According to r2SCAN, Ca3SiO5 (P63mc) (at 300 K) has a 50% quantile of the κ$_{L}$-weighted phonon frequency distribution of 81 cm^-1 and a 90% quantile of the κ$_{L}$-weighted phonon frequency distribution of 227 cm^-1.
According to HSE06, Mg3PdGa2Al3 (P-62m) has a lowest zone-center optical phonon frequency (negative if imaginary) of 112.9 cm^-1.
At the r2SCAN level, TiMnRuSn (I-4m2) shows a number of electrons in occupied 5s states per Sn atom of 1.3, an occupied Sn 5s band centre relative to the VBM of -8.82 eV, a number of electrons in occupied 5p states per Sn atom of 3.2 and an occupied Sn 5p band centre relative to the VBM of -3.89 eV.
According to r²SCAN + SOC, conduction electrons in barium hexafluorophosphate (P-4m2) has a maximum power factor divided by relaxation time at 300 K of 3.4 ×10¹⁰ W/(m K² s), a maximum power factor divided by relaxation time at 600 K of 9.3 ×10¹⁰ W/(m K² s) and a maximum power factor divided by relaxation time at 900 K of 16 ×10¹⁰ W/(m K² s).
At the r2SCAN level, CuPt-type In$_{0.5}$Ga$_{0.5}$P shows a Frohlich constant for electrons of 0.130, a polaron binding energy E$_{pol}$ (electron) of 5.8 meV, an e⁻ polaron eff. mass of 0.11 m₀, a Fröhlich polaron coupling constant for holes of 0.248, an E$_{b}$ (hole polaron) of 11 meV and a polaronic hole mass of 0.40 m₀.
At the r²SCAN+U level, NiFeNbO$_{4}$F$_{2}$ (Pm) shows a number of electrons in occupied 3d states per Ni atom of 8.1, an occupied Ni 3d band centre relative to the VBM of -2.37 eV, a number of electrons in occupied 3d states per Fe atom of 5.6, an occupied Fe 3d band centre relative to the VBM of -5.77 eV, a number of electrons in occupied 4d states per Nb atom of 2.5 and an occupied Nb 4d band centre relative to the VBM of -4.03 eV.
At the r2SCAN level, Sc$_{5}$As$_{4}$S (Immm) shows a real relative permittivity (n² − k²) at 633 nm of 10 and a dielectric loss factor ε″ at 633 nm wavelength of 10.
According to HSE06 + SOC, In0.625Al0.375P/In0.5Ga0.5As0.6875P0.3125 on In0.625Al0.375P(001) has a VBO (In$_{0.625}$Al$_{0.375}$P relative to In$_{0.5}$Ga$_{0.5}$As$_{0.6875}$P$_{0.3125}$) of -0.599 eV and a theoretical band gap of In$_{0.5}$Ga$_{0.5}$As$_{0.6875}$P$_{0.3125}$ of 1.07 eV.
At the HSE06 + SOC level, hole carriers in Ca$_{3}$PbH$_{2}$ (Cmcm) shows a Seebeck coefficient (1e+18 cm⁻³ doping, 300 K) of 396 μV K⁻¹, a Seebeck coefficient (1e+19 cm⁻³ doping, 300 K) of 211 μV K⁻¹, a Seebeck coefficient (1e+20 cm⁻³ doping, 300 K) of 69 μV K⁻¹ and a Seebeck coefficient (1e+21 cm⁻³ doping, 300 K) of 51 μV K⁻¹.
According to r²SCAN shifted to the HSE06 gap, Lu(CH$_{3}$ON)$_{2}$(HCO$_{2}$)$_{3}$ (C2) has a static refractive index n(0) of 1.62, a high-frequency dielectric constant of 2.62, a 589 nm refractive index of 1.64, a long-wavelength Δn of 0.045, an optical anisotropy Δn (589 nm) of 0.047 and an Abbe number V$_{d}$ of 52.
According to r2SCAN, VRh6Ir (P4/mmm) has a real relative permittivity (n² − k²) at 633 nm of -27 and a dielectric loss factor ε″ at 633 nm wavelength of 47.
At the r²SCAN+rVV10 level, BaSbF (P21/m) shows a real relative permittivity (n² − k²) at 633 nm of -5.5 and a dielectric loss factor ε″ at 633 nm wavelength of 12.
At the HSE06 level, W on Hf's site next to Y on Hf's site in HfZrO4 (Pc) (an ordered alloy) (remark: some electrons of W_Hf–Y_Hf(-4) may be the host's own; some electrons of W_Hf–Y_Hf(-5) may be the host's own; W_Hf–Y_Hf(-5) may not be converged) shows a (4−/5−) defect level above the top of the valence band of 5.43 eV and a (4−/5−) defect level below the bottom of the conduction band of 0.15 eV.
At the r²SCAN shifted to the HSE06 gap level, Tl3B3Se10 (P-1) shows a static refractive index n(0) of 2.64, a high-frequency dielectric constant of 6.99, a 589 nm refractive index of 2.98, a long-wavelength Δn of 0.309, an optical anisotropy Δn (589 nm) of 0.382 and a threshold energy for direct absorption of 1 per micrometer of 2.28 eV.
According to r2SCAN, Y5SnS4 (I4/m) has a free-carrier plasma frequency of 4.38 eV, an rms Fermi velocity ⟨v_F²⟩^(1/2) of 6.96 ×10⁵ m/s, a ρ$_{0}$ × λ of 18.7 ×10⁻¹⁶ Ω m², a ħω_p,min of 4.17 eV, a largest principal value of ω$_{p}$ of 4.78 eV and a best-axis ρλ of 15.5 ×10⁻¹⁶ Ω m².
At the r²SCAN+rVV10 level, Y2NiZn (P21/m) (+1.6% uniaxial strain along [001]) shows an electronic DOS in a window of about ±0.2 eV centered on the Fermi energy of 0.860 states/eV per atom.